Calculated properties

Ca2Zr3O8 (calcium zirconium oxide) (C2/m) by hybrid DFT (HSE06) -> lowest Γ-point phonon frequency excluding acoustic modes (imaginary reported as negative) 112.7 cm⁻¹
In3Al2P4Sb (Imm2), -1.6% strain applied along the [100] axis by DFT (r2SCAN) -> lowest Γ-point phonon frequency excluding acoustic modes (imaginary reported as negative) 44.77 cm⁻¹
CaMgGe (calcium magnesium germanide) (P63/mmc) by DFT (PBEsol) -> lowest Γ-point phonon frequency excluding acoustic modes (imaginary reported as negative) -81.73 cm⁻¹
HgPtCl6 (mercury platinum chloride) (C2/m), -3% strain applied along the [001] axis by r2SCAN+D3(BJ) -> lowest Γ-point phonon frequency excluding acoustic modes (imaginary reported as negative) 46.91 cm⁻¹
Ti3MoSi2 (Fmm2), -1% uniaxial strain along [010] by hybrid DFT (HSE06) -> lowest Γ-point phonon frequency excluding acoustic modes (imaginary reported as negative) 170.0 cm⁻¹
Ag2HgSnSTe3 (Cm), 2 GPa by DFT (r2SCAN) -> lowest Γ-point phonon frequency excluding acoustic modes (imaginary reported as negative) 17.29 cm⁻¹
Ta-Mo compound Ta5Mo (Cmmm) by EAM (force field) -> lowest Γ-point phonon frequency excluding acoustic modes (imaginary reported as negative) 69.77 cm⁻¹
TiTa3Si2 (Fmm2), +1% biaxial strain in the (001) plane by PET-OMat-S (machine-learned potential) -> lowest Γ-point phonon frequency excluding acoustic modes (imaginary reported as negative) 100.6 cm⁻¹
Pd-Cd compound Pd3Cd (Pm-3m) by hybrid DFT (HSE06) -> lowest Γ-point phonon frequency excluding acoustic modes (imaginary reported as negative) 127.8 cm⁻¹
Ru-Al compound RuAl2 (I4/mmm), -0.75% strain applied along the [110] axis by GAM -> lowest Γ-point phonon frequency excluding acoustic modes (imaginary reported as negative) 279.5 cm⁻¹
BaVO2 (R-3m) by CHGNet 0.3.0 (machine-learned potential) (remark: not the ground state) -> lowest Γ-point phonon frequency excluding acoustic modes (imaginary reported as negative) 91.60 cm⁻¹
AgTlGeSe4 (I-4) by PET-OMat-S (machine-learned potential) -> lowest Γ-point phonon frequency excluding acoustic modes (imaginary reported as negative) 42.97 cm⁻¹